| Formula | Space group | Method | Remark | Total magnetic moment [μB/formula unit] |
|---|---|---|---|---|
| Co$_{2}$Pt$_{6}$RhSc$_{3}$ | C2/m | GGA-PBEsol | another spin order may be lower | 3.61 |
| Ca$_{2}$F$_{7}$Pu | Immm | r²SCAN | - | 0.00 |
| BiCl3 | Pnma | r2SCAN+D4 | - | 0.00 |
| Sn2Sb | R-3m | r2SCAN+rVV10 | - | 0.00 |
| vulcanite CuTe | - | HSE | - | 0.00 |
| Cu$_{2}$LaSi$_{3}$Sr$_{2}$Zn | Cmcm | LDA | - | 0.00 |
| Li2CrO3 | P21/m | r2SCAN+U | - | 0.00 |
| AsH$_{2}$Rb | C2 | r2SCAN+rVV10 | - | 0.00 |
| C$_{2}$TaU | P6$_{3}$/mmc | r²SCAN | - | 1.09 |
| Br$_{3}$HgTl | Pnma | r2SCAN+rVV10 | - | 0.00 |
| Cl$_{6}$Cs$_{2}$LiNp | Fm-3m | r2SCAN+U | - | 4.0 |
| La$_{3}$Mg$_{2}$O$_{14}$Sb$_{3}$ | R-3m | r²SCAN | - | 0.00 |